compound  space group  theory  remark  result
HgIn2Se4 (mercury indium selenide)  I-4, #82  r2SCAN+SOC  The undoped crystal's own electrons and holes change the coefficient by 10 μV/K or more up to 10¹⁸ per cm³ at 900 K, and the second set's often at heavier doping and lower temperature too. Those values hang on the gap, and on giving electrons and holes the same relaxation time. r2SCAN usually makes a gap too narrow. HSE06 gives these bands a gap of 1.33 eV  600 K intrinsic carrier concentration 1.8e+15 cm^-3; 900 K intrinsic carrier concentration 8.2e+16 cm^-3
Cu2CdSiSe4  Pmn21  HSE06+SOC  -  900 K intrinsic carrier concentration 1.8e+15 cm^-3
CdGe2Tm2  P4/mbm, #127  r2SCAN+SOC  The undoped crystal's own electrons and holes change the coefficient by 10 μV/K or more up to 10²¹ per cm³ at 300 K, up to 10²¹ at 600 K and up to 10²¹ at 900 K, and the second set's often at heavier doping and lower temperature too. Those values, of which some even have their sign reversed, hang on the overlap, and on giving electrons and holes the same relaxation time. r2SCAN can close a real gap. In the DFT code and without spin-orbit coupling, HSE06 gives these bands no gap  300 K intrinsic carrier concentration 1.3e+21 cm^-3; 600 K intrinsic carrier concentration 1.4e+21 cm^-3; 900 K intrinsic carrier concentration 1.4e+21 cm^-3
ordered SbTe0.5S2.5  Cmcm, #63  r2SCAN+SOC  The undoped crystal's own electrons and holes change the coefficient by 10 μV/K or more up to 10¹⁹ per cm³ at 600 K and up to 10²⁰ at 900 K, and the second set's often at heavier doping and lower temperature too. Those values, of which some even have their sign reversed, hang on the gap, and on giving electrons and holes the same relaxation time. r2SCAN usually makes a gap too narrow  300 K intrinsic carrier concentration 8.6e+15 cm^-3; 600 K intrinsic carrier concentration 1.7e+18 cm^-3; 900 K intrinsic carrier concentration 1.3e+19 cm^-3
PbSnTe2  R-3m, #166  HSE06+SOC  -  300 K intrinsic carrier concentration 2e+17 cm^-3; 600 K intrinsic carrier concentration 2.2e+18 cm^-3; 900 K intrinsic carrier concentration 9.9e+18 cm^-3
Sr2Sb2O2Se3  C2/m  r2SCAN+SOC  The undoped crystal's own electrons and holes change the coefficient by 10 μV/K or more up to 10¹⁸ per cm³ at 900 K, and the second set's often at heavier doping and lower temperature too. Those values hang on the gap, and on giving electrons and holes the same relaxation time. r2SCAN usually makes a gap too narrow. HSE06 gives these bands a gap of 1.12 eV  600 K intrinsic carrier concentration 8.5e+15 cm^-3; 900 K intrinsic carrier concentration 3.3e+17 cm^-3
Ba5O2Sb2  P4/mmm, #123  r2SCAN+SOC  The undoped crystal's own electrons and holes change the coefficient by 10 μV/K or more up to 10¹⁸ per cm³ at 600 K and up to 10¹⁹ at 900 K, and the second set's often at heavier doping and lower temperature too. Those values hang on the gap, and on giving electrons and holes the same relaxation time. r2SCAN usually makes a gap too narrow. HSE06 gives these bands a gap of 0.68 eV  300 K intrinsic carrier concentration 6e+14 cm^-3; 600 K intrinsic carrier concentration 1.7e+17 cm^-3; 900 K intrinsic carrier concentration 1.7e+18 cm^-3
AgIn5S8  F-43m  r2SCAN+SOC  The undoped crystal's own electrons and holes change the coefficient by 10 μV/K or more up to 10¹⁹ per cm³ at 600 K and up to 10²⁰ at 900 K, and the second set's often at heavier doping and lower temperature too. Those values, of which some even have their sign reversed, hang on the gap, and on giving electrons and holes the same relaxation time. r2SCAN usually makes a gap too narrow. HSE06 gives these bands a gap of 0.95 eV  300 K intrinsic carrier concentration 6e+15 cm^-3; 600 K intrinsic carrier concentration 1.1e+18 cm^-3; 900 K intrinsic carrier concentration 7e+18 cm^-3
AsO4Rh  I41md, #109  HSE06+SOC  -  900 K intrinsic carrier concentration 2.4e+16 cm^-3
BiO6Re2  C2/c, #15  r2SCAN+SOC  The undoped crystal's own electrons and holes change the coefficient by 10 μV/K or more up to 10²¹ per cm³ at 300 K, up to 10²¹ at 600 K and up to 10²¹ at 900 K, and the second set's often at heavier doping and lower temperature too. Those values, of which some even have their sign reversed, hang on the overlap, and on giving electrons and holes the same relaxation time. r2SCAN can close a real gap. HSE06 gives these bands no gap  300 K intrinsic carrier concentration 1.6e+21 cm^-3; 600 K intrinsic carrier concentration 1.7e+21 cm^-3; 900 K intrinsic carrier concentration 1.8e+21 cm^-3
FeHf2PdSb2  I-42d, #122  HSE06+SOC  -  600 K intrinsic carrier concentration 1.7e+15 cm^-3; 900 K intrinsic carrier concentration 1.9e+17 cm^-3
Cu2In2S6Si  Cc, #9  r2SCAN+SOC  The undoped crystal's own electrons and holes change the coefficient by 10 μV/K or more up to 10¹⁸ per cm³ at 600 K and up to 10¹⁹ at 900 K, and the second set's often at heavier doping and lower temperature too. Those values, of which some even have their sign reversed, hang on the gap, and on giving electrons and holes the same relaxation time. r2SCAN usually makes a gap too narrow. HSE06 gives these bands a gap of 1.69 eV  600 K intrinsic carrier concentration 3.3e+16 cm^-3; 900 K intrinsic carrier concentration 8.7e+17 cm^-3
Cu2In2STe3  C2, #5  r2SCAN+SOC  The undoped crystal's own electrons and holes change the coefficient by 10 μV/K or more up to 10¹⁸ per cm³ at 600 K and up to 10¹⁹ at 900 K, and the second set's often at heavier doping and lower temperature too. Those values, of which some even have their sign reversed, hang on the gap, and on giving electrons and holes the same relaxation time. r2SCAN usually makes a gap too narrow. HSE06 gives these bands a gap of 0.85 eV  300 K intrinsic carrier concentration 4.4e+15 cm^-3; 600 K intrinsic carrier concentration 3.7e+17 cm^-3; 900 K intrinsic carrier concentration 2.6e+18 cm^-3
BaSr3Bi2O  I4mm  r2SCAN+SOC  The undoped crystal's own electrons and holes change the coefficient by 10 μV/K or more up to 10¹⁹ per cm³ at 900 K, and the second set's often at heavier doping and lower temperature too. Those values hang on the gap, and on giving electrons and holes the same relaxation time. r2SCAN usually makes a gap too narrow. HSE06 gives these bands a gap of 0.68 eV  300 K intrinsic carrier concentration 1.2e+14 cm^-3; 600 K intrinsic carrier concentration 7.9e+16 cm^-3; 900 K intrinsic carrier concentration 9.7e+17 cm^-3
Bi2MgTe4  R-3m, #166  HSE06+SOC  -  300 K intrinsic carrier concentration 7.5e+16 cm^-3; 600 K intrinsic carrier concentration 1.8e+18 cm^-3; 900 K intrinsic carrier concentration 8.2e+18 cm^-3
PdAg2S  Cmcm  r2SCAN+SOC  The undoped crystal's own electrons and holes change the coefficient by 10 μV/K or more up to 10²¹ per cm³ at 300 K, up to 10²¹ at 600 K and up to 10²¹ at 900 K, and the second set's often at heavier doping and lower temperature too. Those values, of which some even have their sign reversed, hang on the overlap, and on giving electrons and holes the same relaxation time. r2SCAN can close a real gap. HSE06 gives these bands no gap  300 K intrinsic carrier concentration 5.2e+20 cm^-3; 600 K intrinsic carrier concentration 5.4e+20 cm^-3; 900 K intrinsic carrier concentration 5.9e+20 cm^-3
ordered Hf0.75Zr0.25S2  R-3m, #166  HSE06+SOC  -  900 K intrinsic carrier concentration 6.1e+15 cm^-3
AuBiK2  Cmcm, #63  HSE06+SOC  -  900 K intrinsic carrier concentration 5.8e+16 cm^-3
CaB2C2  I4/mcm  r2SCAN+SOC  The undoped crystal's own electrons and holes change the coefficient by 10 μV/K or more up to 10¹⁸ per cm³ at 600 K and up to 10¹⁹ at 900 K, and the second set's often at heavier doping and lower temperature too. Those values hang on the gap, and on giving electrons and holes the same relaxation time. r2SCAN usually makes a gap too narrow. HSE06 gives these bands a gap of 0.98 eV  600 K intrinsic carrier concentration 1.9e+17 cm^-3; 900 K intrinsic carrier concentration 3.2e+18 cm^-3
Ba2GaPSn  P21/m, #11  r2SCAN+SOC  The undoped crystal's own electrons and holes change the coefficient by 10 μV/K or more up to 10¹⁹ per cm³ at 300 K, up to 10²⁰ at 600 K and up to 10²⁰ at 900 K, and the second set's often at heavier doping and lower temperature too. Those values hang on the gap, and on giving electrons and holes the same relaxation time. r2SCAN usually makes a gap too narrow. HSE06 gives these bands a gap of 0.25 eV  300 K intrinsic carrier concentration 7.5e+18 cm^-3; 600 K intrinsic carrier concentration 3.2e+19 cm^-3; 900 K intrinsic carrier concentration 7.5e+19 cm^-3
rock salt scandium monophosphide  Fm-3m, #225  HSE06+SOC  -  300 K intrinsic carrier concentration 5.2e+20 cm^-3; 600 K intrinsic carrier concentration 5.4e+20 cm^-3; 900 K intrinsic carrier concentration 5.7e+20 cm^-3
ordered Mg0.5Cd0.5Te  R3m, #160  r2SCAN+SOC  -  900 K intrinsic carrier concentration 8.4e+14 cm^-3
ordered GeTe0.75Se0.25  R3m, #160  HSE06+SOC  -  300 K intrinsic carrier concentration 5.5e+15 cm^-3; 600 K intrinsic carrier concentration 8.7e+17 cm^-3; 900 K intrinsic carrier concentration 6.1e+18 cm^-3
Ag6F2SSe  P1, #1  HSE06+SOC  -  900 K intrinsic carrier concentration 2.9e+16 cm^-3
ordered Hg0.5Cd0.5Te  Cm, #8  r2SCAN+SOC  The undoped crystal's own electrons and holes change the coefficient by 10 μV/K or more up to 10¹⁸ per cm³ at 300 K, up to 10¹⁹ at 600 K and up to 10²⁰ at 900 K, and the second set's often at heavier doping and lower temperature too. Those values, of which some even have their sign reversed, hang on the gap, and on giving electrons and holes the same relaxation time. r2SCAN usually makes a gap too narrow. HSE06 gives these bands a gap of 0.45 eV  300 K intrinsic carrier concentration 1e+17 cm^-3; 600 K intrinsic carrier concentration 1.1e+18 cm^-3; 900 K intrinsic carrier concentration 3.4e+18 cm^-3
BiCa2F  P21/c, #14  r2SCAN+SOC  The undoped crystal's own electrons and holes change the coefficient by 10 μV/K or more up to 10¹⁸ per cm³ at 900 K, and the second set's often at heavier doping and lower temperature too. Those values hang on the gap, and on giving electrons and holes the same relaxation time. r2SCAN usually makes a gap too narrow  600 K intrinsic carrier concentration 1.6e+15 cm^-3; 900 K intrinsic carrier concentration 1.2e+17 cm^-3
Ag2AsCuS4  I-4, #82  HSE06+SOC  -  900 K intrinsic carrier concentration 2e+16 cm^-3
ordered In0.125Ga0.875As  F-43m, #216  r2SCAN+SOC  The undoped crystal's own electrons and holes change the coefficient by 10 μV/K or more up to 10¹⁸ per cm³ at 900 K, and the second set's often at heavier doping and lower temperature too. Those values hang on the gap, and on giving electrons and holes the same relaxation time. r2SCAN usually makes a gap too narrow. HSE06 gives these bands a gap of 1.00 eV  600 K intrinsic carrier concentration 2.3e+16 cm^-3; 900 K intrinsic carrier concentration 3.2e+17 cm^-3
N6ScY5  C2/m, #12  r2SCAN+SOC  The undoped crystal's own electrons and holes change the coefficient by 10 μV/K or more up to 10¹⁸ per cm³ at 600 K and up to 10¹⁹ at 900 K, and the second set's often at heavier doping and lower temperature too. Those values, of which some even have their sign reversed, hang on the gap, and on giving electrons and holes the same relaxation time. r2SCAN usually makes a gap too narrow. HSE06 gives these bands a gap of 1.05 eV  300 K intrinsic carrier concentration 6.5e+14 cm^-3; 600 K intrinsic carrier concentration 3.4e+17 cm^-3; 900 K intrinsic carrier concentration 3.8e+18 cm^-3
orthorhombic AISe  -  HSE06+SOC  -  600 K intrinsic carrier concentration 8.8e+14 cm^-3; 900 K intrinsic carrier concentration 4.6e+16 cm^-3
Ag2HfS6Sc2  P-31m, #162  r2SCAN+SOC  The undoped crystal's own electrons and holes change the coefficient by 10 μV/K or more up to 10¹⁸ per cm³ at 900 K, and the second set's often at heavier doping and lower temperature too. Those values hang on the gap, and on giving electrons and holes the same relaxation time. r2SCAN usually makes a gap too narrow. HSE06 gives these bands a gap of 1.82 eV  600 K intrinsic carrier concentration 1.2e+15 cm^-3; 900 K intrinsic carrier concentration 1.3e+17 cm^-3
YAg2SbS4  P2/m  HSE06+SOC  -  600 K intrinsic carrier concentration 1e+16 cm^-3; 900 K intrinsic carrier concentration 3.2e+17 cm^-3